CdNa2PuS4 (P2/m); r2SCAN; magnitude of ms(Pu) with SOC: 3.76 Bohr magnetons